Simulation summary

Within DFT-r2SCAN, inverse spinel magnesium gallate [P4_122] is found to have a unit cell volume (Z = 4) of 282.8 Å³.

Within DFT-PBEsol, tetragonal AgAl2AuSe4 [I-4] is found to have a unit cell volume of 382.8 Å³ and a number of formula units Z of 2.